Within WC, AgCu2In (space group F-43m) is found to have a unit cell volume (16 atoms) of 245.3 Å³.

Within GFN1-xTB (tight binding), Si2GeC (space group P63mc) is found to have a unit cell volume of 132.9 Å³, a number of formula units Z of 2 and a volume per atom of 16.61 Å³.

Within GFN1-xTB (tight binding), Cu₆Si (space group #166) is found to have a unit cell volume (hexagonal axes) of 296.2 Å³, a number of atoms in the cell of 21 and a volume per atom of 14.10 Å³.

ZnBaSrN₂ (space group #107) was studied in MS1, where its unit cell volume (10 atoms) equals 210.0 Å³.

AlTa₂W (space group #131) was studied in PBEsol, where its unit cell volume (Z = 2) equals 130.9 Å³.

SiHSF (space group #6) was studied in r²SCAN+rVV10, where its unit cell volume equals 67.48 Å³ and its number of formula units Z equals 1.

Within SCAN, Sc3Sn (space group Pm-3m) is found to have a unit cell volume (4 atoms) of 90.98 Å³.

Within HISS, VZnCaO₄ (space group #74) is found to have a unit cell volume of 337.8 Å³ and a number of atoms in the cell of 28.

AlCu₂Ni (space group #123) was studied in SevenNet-l3i5 (machine-learned potential), where its unit cell volume equals 47.83 Å³ and its number of formula units Z equals 1.

Within PET-OMAD-S (machine-learned potential), Y₄Pd₄SiBi (space group #83) is found to have a unit cell volume (Z = 1) of 209.9 Å³.

Pb2TiHfO6 (space group Amm2) was studied in MACE-MPA-0 (machine-learned potential), where its unit cell volume equals 279.0 Å³, its number of formula units Z equals 2 and its volume per atom equals 13.95 Å³.

Within MACE-MPA-0 (machine-learned potential), C15 Ir₂La is found to have a unit cell volume of 465.8 Å³ and a number of atoms in the cell of 24.

Within PET-OMat-S (machine-learned potential), AlGa₃N₂As₂ (space group #156) is found to have a unit cell volume of 135.4 Å³ and a number of atoms in the cell of 8.

Within r²SCAN+U, Co₂Na₉O₇ (space group #29) is found to have a unit cell volume (Z = 4) of 942.5 Å³ and a volume per atom of 13.09 Å³.

Within LDA, ZnHgSe₂ (space group #160) is found to have a unit cell volume (hexagonal axes, 12 atoms) of 295.3 Å³ and a volume per atom of 24.61 Å³.

Within SevenNet-l3i5 (machine-learned potential), barium aluminum tantalate (space group #225) is found to have a unit cell volume (Z = 4) of 523.0 Å³.

Within r²SCAN+D3(BJ), TiNbHf₂N₂ (space group #38) is found to have a unit cell volume of 167.8 Å³, a number of formula units Z of 2 and a volume per atom of 13.98 Å³.

NiLaP (space group #109) was studied in r2SCAN, where its unit cell volume (12 atoms) equals 228.9 Å³.

Within HSE06, H₄Hg₂N₂BrCl (space group #25) is found to have a unit cell volume (Z = 1) of 164.5 Å³.

Within r²SCAN+U, nickel(III) fluoride (space group #15) is found to have a unit cell volume (Z = 4) of 170.7 Å³ and a volume per atom of 10.67 Å³.

Fe₃HoB₂ (space group #191) was studied in r2SCAN (remark: doubtful), where its unit cell volume (6 atoms) equals 68.02 Å³ and its volume per atom equals 11.34 Å³.

Within PBE, SrZn2Sb2 (space group P-3m1) is found to have a unit cell volume (5 atoms) of 139.8 Å³.

Within PET-OMat-S (machine-learned potential), GaAlCd₂Y₂ (space group #38) is found to have a unit cell volume (12 atoms) of 273.8 Å³ and a volume per atom of 22.82 Å³.

Ge₅SSeTe₃ (space group #8) was studied in optB86b-vdW, where its unit cell volume (20 atoms) equals 504.3 Å³.